[DFT-LDA] Al2SbAs (P-4m2, #115): volume of the conventional unit cell (12 atoms) = 306.1 Å³